First-principles data

We ran an estimate of Ce³⁺'s light (r2SCAN+U ΔSCF and a learned potential's force constants) on monoclinic Rb₂Ba₃I₈ in C2/m and found that its estimated Stokes shift of the Ce³⁺ emission is 0.13 eV and its predicted full width at half maximum of each of the two Ce³⁺ emission sub-bands at 300 K is 138 meV.
When BaSrSiO4 in P3 is calculated with an estimate of Ce³⁺'s light (r2SCAN+U ΔSCF and a learned potential's force constants) (remark: in a strongly distorted host), the estimated Stokes shift of the Ce³⁺ emission is 0.25 eV and the predicted full width at half maximum of each of the two Ce³⁺ emission sub-bands at 300 K is 204 meV.